* BaAg2SnS4 (space group I222), -3.6% uniaxial strain along [010], other dimensions held: hybrid DFT (HSE06) lowest zone-center optical phonon frequency (negative if imaginary) 28.37 cm-1
* LaRh3Al2 (space group P6/mmm, #191): DFT (PBEsol) lowest zone-center optical phonon frequency (negative if imaginary) 15.92 cm-1
* HgB2C8N8 (space group P-3m1, #164), (0001) in-plane biaxial strain of -1.5%: HSE06+D3 lowest zone-center optical phonon frequency (negative if imaginary) 21.56 cm-1
* V4GaSnC2 (space group P-6m2, #187): PET-OMat-S (machine-learned potential) lowest zone-center optical phonon frequency (negative if imaginary) 85.12 cm-1
* NiAu2CuSn2 (space group Immm), +1.5% uniaxial strain along [001]: DFT (PBEsol) lowest zone-center optical phonon frequency (negative if imaginary) 52.36 cm-1
* HfMoGaC (space group P-3m1): PET-OMAD-S (machine-learned potential) lowest zone-center optical phonon frequency (negative if imaginary) 66.83 cm-1
* Cs2KCoH6 (space group Fm-3m): DFT (PBEsol) lowest zone-center optical phonon frequency (negative if imaginary) 71.43 cm-1
* cubic perovskite CaSnO3 (space group Pm-3m): optB88-vdW (remark: doubtful: the result may have an error that comes from the set-up or the analysis) lowest zone-center optical phonon frequency (negative if imaginary) -95.13 cm-1